{"compound": "Zn4OS3", "space_group": "P-43m, No. 215", "method": "DFT-r2SCAN", "unit cell volume [Å³]": 138.8, "number of formula units Z": 1}
{"compound": "VScN2", "space_group": "P63/mmc, No. 194", "method": "DFT-r2SCAN", "cell volume V (Z = 2) [Å³]": 77.44}
{"compound": "Sn5Ni4Ge3", "space_group": "P-43m, No. 215", "method": "DFT-PBEsol", "volume of the unit cell (12 atoms) [Å³]": 217.7}
{"compound": "PbLa2Cu2O6", "space_group": "I4/mmm", "method": "DFT-PBEsol", "cell volume [Å³]": 293.1, "number of formula units Z": 2}
{"compound": "CaPt2Al", "space_group": "P63/mmc", "method": "DFT-r2SCAN", "conventional cell volume [Å³]": 154.2, "number of formula units Z": 2}
{"compound": "SrIr2P2", "space_group": "I4/mmm", "method": "optB86b-vdW", "volume of the conventional unit cell [Å³]": 185.4, "number of atoms in the cell": 10}
{"compound": "Al2Co", "space_group": "Fm-3m, No. 225", "method": "r²SCAN+rVV10", "cell volume V [Å³]": 176.0, "number of formula units Z": 4, "volume per atom [Å³]": 14.67}
{"compound": "GdCoSi2", "space_group": "Amm2", "method": "DFT-r2SCAN", "cell volume V (16 atoms) [Å³]": 266.2}
{"compound": "InAl3PAsSb2", "space_group": "Cm, No. 8", "method": "DFT-PBEsol", "conventional cell volume [Å³]": 422.6, "number of formula units Z": 2}
{"compound": "NpMnSr2Se5", "space_group": "Cmc21, No. 36", "method": "r²SCAN+rVV10", "unit cell volume [Å³]": 972.0, "number of atoms in the cell": 36}
{"compound": "merenskyite (palladium ditelluride)", "method": "optB86b-vdW", "cell volume [Å³]": 73.95, "number of formula units Z": 1, "volume per atom [Å³]": 24.65}
{"compound": "InGaAs2", "space_group": "Pmc21", "method": "DFT-PBEsol", "volume of the unit cell [Å³]": 202.6, "number of formula units Z": 2}
{"compound": "PbGe", "space_group": "Imm2", "method": "DFT-PBEsol", "unit-cell volume [Å³]": 377.1, "number of atoms in the cell": 12}
{"compound": "RbBaAsS4", "space_group": "P21/m", "method": "r²SCAN+rVV10", "conventional cell volume [Å³]": 406.0, "number of atoms in the cell": 14, "volume per atom [Å³]": 29.00}
{"compound": "cesium metagermanate (Cs2GeO3)", "space_group": "P63, No. 173", "method": "DFT-PBEsol", "unit-cell volume [Å³]": 902.2, "number of atoms in the cell": 36}
{"compound": "Nb3Ta5N6", "space_group": "C2/m, No. 12", "method": "DFT-PBEsol", "cell volume [Å³]": 325.3, "number of atoms in the cell": 28}